r2SCAN run on HfAuSn [No. 216] finished: unit-cell volume (Z = 4) = 270.2 Å³
SevenNet-l3i5 (machine-learned potential) run on Y2NiGe6 [Amm2] finished: unit-cell volume (18 atoms) = 351.5 Å³
PBEsol run on TiW₃N₂ [No. 44] finished: unit-cell volume = 141.5 Å³, number of formula units Z = 2
r2SCAN run on Zr₄AlAs [No. 124] finished: unit-cell volume = 243.8 Å³, number of atoms in the cell = 12
PBEsol run on Au₂InGa₂ [No. 194] finished: unit-cell volume (10 atoms) = 199.5 Å³, volume per atom = 19.95 Å³
PET-OMat-S+D3(BJ) (machine-learned potential) run on NaZnSeH [No. 166] finished: unit-cell volume (hexagonal axes, Z = 6) = 425.7 Å³
PET-MAD-S 1.6 (machine-learned potential) run on Ta₂NbSiC₄ [No. 156] finished: unit-cell volume = 105.4 Å³, number of atoms in the cell = 8
SevenNet-l3i5+D3(BJ) (machine-learned potential) run on Ba₂OsBiO₆ [No. 148] (remark: not the ground state) finished: unit-cell volume (hexagonal axes) = 465.2 Å³, number of formula units Z = 3, volume per atom = 15.51 Å³
PBEsol run on NiAs-type vanadium phosphide finished: unit-cell volume (4 atoms) = 51.49 Å³
r2SCAN run on HfTi2CN2 [P3m1] finished: unit-cell volume (Z = 1) = 62.89 Å³
HSE06 run on Mg₆CuAg [No. 139] finished: unit-cell volume (16 atoms) = 318.3 Å³
PET-OMat-S (machine-learned potential) run on CoRuAl₂ [No. 123] finished: unit-cell volume = 50.62 Å³, number of atoms in the cell = 4, volume per atom = 12.66 Å³
HSE06+D3 run on Cd₂ZnBeTe₄ [No. 82] finished: unit-cell volume = 454.6 Å³, number of atoms in the cell = 16, volume per atom = 28.41 Å³
SevenNet-0 (machine-learned potential) run on HfZrTi2O8 [I-4] finished: unit-cell volume = 261.2 Å³, number of formula units Z = 2
RPBE run on tantalum(V) oxide (Ta₂O₅) [No. 65] finished: unit-cell volume (Z = 2) = 200.1 Å³
PBEsol run on α-cristobalite germanium oxide [No. 92] finished: unit-cell volume (Z = 4) = 178.3 Å³
PBEsol run on MoZrN2 [P-6m2] finished: unit-cell volume (4 atoms) = 42.74 Å³
LDA run on Al₂BiPTe₄ [No. 10] finished: unit-cell volume (Z = 1) = 206.2 Å³
MACE-MPA-0 (machine-learned potential) run on Ta4NbMoC2N4 [P3m1] finished: unit-cell volume = 131.3 Å³, number of atoms in the cell = 12, volume per atom = 10.94 Å³
AM05 run on SrGeN2 [P4/nmm] finished: unit-cell volume = 113.3 Å³, number of atoms in the cell = 8
r2SCAN run on Ba₂MnO₄ [No. 139] finished: unit-cell volume = 204.0 Å³, number of formula units Z = 2
r2SCAN run on MgBe₃O₄ [No. 156] finished: unit-cell volume = 64.48 Å³, number of atoms in the cell = 8
HSE06 run on cadmium metaniobate (CdNb₂O₆) [No. 12] finished: unit-cell volume = 240.6 Å³, number of formula units Z = 2
Stillinger-Weber (force field) run on CdZn₃Se₂Te₂ [No. 8] finished: unit-cell volume = 428.3 Å³, number of formula units Z = 2, volume per atom = 26.77 Å³